Computed values

Task: estimate the PET-OMat-S (machine-learned potential) result for DyZr2N3 (space group P-3m1).
Answer: formation energy -1.8 eV atom⁻¹

Task: estimate the r2SCAN+rVV10 result for the (210) surface plane of BaGaAlSe4 (space group P4/nbm) (terminated by BaSe (out of BaGaAlSe2) over Se, GaAlSe (out of BaGaAlSe2) and Se, from the bulk band edges).
Answer: surface IP 4.8 eV